According to PET-MAD-S 1.6 (machine-learned potential), dithallium sulfide (Tl₂S) (No. 164) has a unit cell volume (3 atoms) of 93.07 Å³ and a volume per atom of 31.02 Å³.
At the MACE-MPA-0 (machine-learned potential) level, ordered RuGe₀.₅Si₀.₅ (No. 26) shows a unit cell volume of 115.4 Å³ and a number of atoms in the cell of 8.
At the GGA-PBE level, K2PdP2 (Immm) shows a unit cell volume of 227.6 Å³ and a number of formula units Z of 2.
At the r2SCAN+rVV10 level, MnPtO4 (P-1) shows a unit cell volume (6 atoms) of 65.89 Å³ and a volume per atom of 10.98 Å³.
According to PBEsol+SOC, Nb3 V1 (No. 225) has a unit cell volume (Z = 4) of 262.3 Å³.
At the PBE+U level, Ca₂FeSi₂O₇ melilite shows a unit cell volume (24 atoms) of 323.5 Å³ and a volume per atom of 13.48 Å³.
At the r²SCAN level, Cu2CdSnS3Se (P1) shows a unit cell volume (8 atoms) of 176.0 Å³.
According to GGA-PBEsol, Al1 Si3 Sr2 (No. 187) has a unit cell volume of 138.6 Å³ and a number of formula units Z of 1.
According to r²SCAN, Sn13 Sr3 (No. 38) has a unit cell volume (Z = 2) of 946.9 Å³.
According to r²SCAN, double perovskite Cs2AgSbBr6 (Fm-3m) has a unit cell volume of 1417 Å³ and a number of formula units Z of 4.
According to r²SCAN, Au1 Rh3 Ta4 (No. 139) has a unit cell volume (16 atoms) of 254.9 Å³.
According to r²SCAN, perovskite-type SmRh₃B has a unit cell volume of 75.34 Å³ and a number of formula units Z of 1.
At the revTPSS level, palladium monosulfide (PdS) (No. 131) shows a unit cell volume (Z = 2) of 74.98 Å³ and a volume per atom of 18.74 Å³.
According to HSE, CaScInO4 (Cmc21) has a unit cell volume of 342.3 Å³ and a number of atoms in the cell of 28.
According to GGA-PBEsol, Sb1 Sn1 Ta6 (No. 200) has a unit cell volume (Z = 1) of 144.9 Å³.
At the GGA-PBE level, As2 K1 Ni1 Rb1 (No. 63) shows a unit cell volume of 579.6 Å³ and a number of atoms in the cell of 20.
At the r2SCAN+U level, Ba2 Mn1 O6 Te1 (No. 225) shows a unit cell volume of 558.0 Å³, a number of atoms in the cell of 40 and a volume per atom of 13.95 Å³.
According to MACE-MPA-0 (machine-learned potential), HfFe2In (P4/mmm) has a unit cell volume (Z = 1) of 62.19 Å³ and a volume per atom of 15.55 Å³.
According to rev-vdW-DF2, fluorite cadmium difluoride has a unit cell volume (12 atoms) of 160.9 Å³.
According to MACE-MPA-0 (machine-learned potential), B1 Ga1 N2 (No. 115) has a unit cell volume (Z = 1) of 33.90 Å³.
According to r2SCAN+U+rVV10, lithium manganese dioxide (LiMnO₂) (No. 62) has a unit cell volume of 145.6 Å³ and a number of atoms in the cell of 16.
At the r²SCAN level, Ag2 Ba1 (No. 191) shows a unit cell volume (Z = 1) of 89.22 Å³.
At the SevenNet-0 (machine-learned potential) level, RuRh3 (P4/mmm) shows a unit cell volume of 56.81 Å³ and a number of atoms in the cell of 4.
At the MEAM (force field) level, A15 V₃Ni shows a unit cell volume (Z = 2) of 105.0 Å³ and a volume per atom of 13.13 Å³.